Computed values

Within r2SCAN + spin-orbit coupling, electrons in (NH4)2NaInF6 (Fm-3m) is found to have a highest power factor over relaxation time (300 K) of 3.1 ×10¹⁰ W/(m K² s), a highest power factor over relaxation time (600 K) of 8.6 ×10¹⁰ W/(m K² s) and a highest power factor over relaxation time (900 K) of 15 ×10¹⁰ W/(m K² s).

monoclinic Cu<sub>2</sub>ZnSnS<sub>2</sub>Se<sub>2</sub> (C2) was studied in HSE06 hybrid DFT, where its volume equals 21.8 Å³/atom.

Within r2SCAN shifted to the HSE06 gap + spin-orbit coupling, trigonal Sr<sub>3</sub>Po<sub>2</sub>Se (P-3m1) is found to have a calculated onset above band gap of 0.63 eV, an onset of direct absorption at 10 per μm of 2.50 eV, a direct absorption at 589 nm of 1.2 per μm and an efficiency of an ideal solar cell 0.5 μm thick by direct absorption of 15.6 %.

Within LAK, monoclinic scandium tantalate (P2<sub>1</sub>/c) is found to have a hole mass (harmonic mean over directions) of 2.488 m_e.

triclinic NaCu<sub>2</sub>NpCl<sub>8</sub> (P-1) was studied in r2SCAN+rVV10 shifted to the HSE06 gap, where its refractive index at 589 nm (at 51° from c) equals 1.78, its refractive index at 589 nm (at 24° from a) equals 1.80 and its refractive index at 589 nm (at 30° from b) equals 1.94.

Within r2SCAN meta-GGA, orthorhombic Cr<sub>2</sub>MnIrN (Pmm2) is found to have an elastic constant (C11) of 311 GPa, an elastic constant (C12) of 120 GPa, an elastic constant (C13) of 77.3 GPa, an elastic constant (C22) of 307 GPa, an elastic constant (C23) of 100 GPa and an elastic constant (C33) of 334 GPa.

tetragonal TiIrCoAl (P4mm) was studied in SG4, where its density of states within about 0.2 eV of the Fermi level equals 0.620 states/eV per atom and its mean Fermi velocity equals 2.371 10⁵ m/s.

Within r2SCAN+rVV10, Ag3VSe2S2 (Cmm2) is found to have a calculated least direct gap of 1.02 eV.

Within RPBE, a (0 0 1)-oriented surface of tetragonal Cu<sub>2</sub>Ag (I4/mmm) (remark: relaxed again to a volume 8% larger than its try's) is found to have an adsorption energy of CO by RPBE of -0.02 eV, an adsorption energy of COOH by RPBE of 0.36 eV and an adsorption energy of CO less that of COOH by RPBE of -0.39 eV.

rhombohedral La<sub>8</sub>As<sub>4</sub>PS<sub>3</sub> (R-3m) was studied in r2SCAN+rVV10, where its nearest neighbours (La–P) equals 3.00 Å, its nearest neighbours (La–As) equals 3.02 Å and its nearest neighbours (La–S) equals 3.02 Å.

a Ge/HgMgS (Hg content 31.25%) heterostructure (substrate: Ge(110)) was studied in HSE06 + spin-orbit coupling (remark: this method failed a lab check: barrier for electrons), where its electron barrier from the first layer into the second equals -0.232 eV.

orthorhombic Sr<sub>3</sub>CaPo<sub>4</sub> (Cmmm) was studied in HSE06 hybrid DFT, where its calculated band gap equals 2.16 eV.

Within r2SCAN with HSE06 band edges, Mg on Dy's site in Dy(IO3)3 (P21/c) (remark: further charges may be stable) is found to have an emission width at 300 K (electron capture at charge 0) of 0.73 eV.

Within r2SCAN meta-GGA, RuIr3Si2 (Pmc21) is found to have a colour CIELAB (L*) of 78, a colour CIELAB (a*) of 0.00, a colour CIELAB (b*) of 1 and a colour CIELAB (C*) of 1.

AgPF6 (R-3m) was studied in r2SCAN+rVV10, where its electrons per atom (filled shells, Ag 4d) equals 10, its band centre from the valence band top (filled shells, Ag 4d) equals -0.16 eV, its electrons per atom (filled shells, P 3p) equals 0.8, its band centre from the valence band top (filled shells, P 3p) equals -7.43 eV, its electrons per atom (filled shells, F 2p) equals 5.6 and its band centre from the valence band top (filled shells, F 2p) equals -4.31 eV.

Within HSE06 + spin-orbit coupling, trigonal BaGa<sub>2</sub>H<sub>2</sub> (P-3m1) is found to have a undoped Seebeck coefficient (300 K) of -19 μV/K, a undoped Seebeck coefficient (600 K) of -27 μV/K and a undoped Seebeck coefficient (900 K) of -30 μV/K.

Within r2SCAN meta-GGA, orthorhombic La<sub>2</sub>CuZn<sub>3</sub> (Fmmm) is found to have a field gradient Vzz (Cu) of 7.48 ×10²¹ V/m², a field gradient's asymmetry (Cu) of 0.07, a quadrupole coupling size (Cu) of 39.8 MHz and a highest NQR line (Cu) of 19.9 MHz.

tetragonal Zr<sub>2</sub>PdCu<sub>2</sub> (P4/mbm) was studied in r2SCAN meta-GGA, where its permittivity at 633 nm (ε1) equals -1.2 and its permittivity at 633 nm (ε2) equals 16.

Within r2SCAN+rVV10, orthorhombic TlU<sub>2</sub>Se<sub>6</sub> (Immm) is found to have a formation energy of -1.15 eV/atom.

cubic Sr<sub>4</sub>ZnTi<sub>3</sub>O<sub>12</sub> (Im-3m) was studied in r2SCAN meta-GGA (remark: metallic, and in good metals electrons carry most of the heat), where its bulk over shear modulus equals 1.76, its longitudinal sound speed equals 7.30 km/s, its transverse sound speed equals 4.15 km/s, its mean sound speed equals 4.62 km/s, its Debye temperature equals 600 K and its minimum lattice thermal conductivity equals 1.7 W/(m K).

Within r2SCAN meta-GGA, CeZr2N4 (R-3m) is found to have an electron mass (in the ab plane) of 10 m_e and an electron mass (along c) of 31 m_e.

Interstitial Ta in zinc-blende GeSi (F-43m) was studied in r2SCAN with HSE06 band edges, where its zero phonon line (hole capture at charge 0) equals 0.58 eV, its relaxation energy (hole capture at charge 0) equals 0.13 eV, its mean phonon energy (hole capture at charge 0) equals 25 meV, its lower bound on the Huang Rhys factor (hole capture at charge 0) equals 5.2, its classical barrier to nonradiative capture (hole capture at charge 0) equals 0.37 eV and its emission peak if radiative (hole capture at charge 0) equals 0.45 eV.

chalcopyrite copper indium sulfide was studied in HSE06 hybrid DFT, where its calculated least direct gap equals 1.20 eV and its calculated band gap with spin-orbit coupling equals 1.17 eV. As measured, CuInS2 (I-42d) has a band gap of 1.55 eV (bulk) and a band gap of 1.53 eV (bulk).

Within r2SCAN+rVV10, PbPr2S4 (I-42d) is found to have a shear modulus of 37 GPa and a Young's modulus of 95 GPa.

Within r2SCAN+rVV10, Sr2PtGa (R3m) is found to have a wavelength (dip in reflectance) of 560 nm and a reflectance (dip in reflectance) of 46 %.

orthorhombic LaHfCo<sub>6</sub>B<sub>4</sub> (Pmmm) was studied in r2SCAN meta-GGA, where its mean Bader charge (La) equals 1.28 e, its mean Bader charge (Hf) equals 1.72 e, its mean Bader charge (Co) equals -0.17 e and its mean Bader charge (B) equals -0.49 e.

Within r2SCAN+U, La3Al2VO9 (C2/m) is found to have a field gradient Vzz (Al) of 0.031 ×10²¹ V/m², a field gradient's asymmetry (Al) of 0.77, a quadrupole coupling size (Al) of 0.110 MHz, a highest NQR line (Al) of 0.030 MHz, a field gradient Vzz (V) of -7.83 ×10²¹ V/m² and a field gradient's asymmetry (V) of 0.02.

Within r2SCAN meta-GGA, RhSbO4 (P21/c) is found to have a shear modulus of 70.4 GPa, a Young's modulus of 191 GPa, a Poisson ratio of 0.36, a density of 7.14 g/cm³, a hydrostatic bulk modulus of 217 GPa and a universal anisotropy index of 21.

monoclinic ZrAuZn<sub>11</sub> (C2/m) was studied in r2SCAN meta-GGA, where its volume equals 15.0 Å³/atom.

Within the RPA on the spins' coupling (on r2SCAN+U's orbitals), monoclinic Fe<sub>3</sub>O<sub>2</sub>F<sub>5</sub> (P2<sub>1</sub>/c) is found to have a lead of parallel spins by the RPA of -164 meV per magnetic atom.

A (1 0 0)-oriented surface of orthorhombic Nb<sub>3</sub>Ni<sub>2</sub>Si (Imma) (spin polarization neglected) was studied in r2SCAN meta-GGA, where its surface energy equals 2.40 J/m2.

Within r2SCAN + spin-orbit coupling, In3AlAs4 (P-43m) (remark: The undoped crystal's own electrons and holes change the coefficient by 10 μV/K or more up to 10¹⁸ per cm³ at 900 K, and the second set's often at heavier doping and lower temperature too. Those values hang on the gap, and on giving electrons and holes the same relaxation time. r2SCAN usually makes a gap too narrow. HSE06 gives these bands a gap of 0.93 eV) is found to have a undoped carriers of each sign (600 K) of 1.4e+16 per cm³ and a undoped carriers of each sign (900 K) of 2.5e+17 per cm³.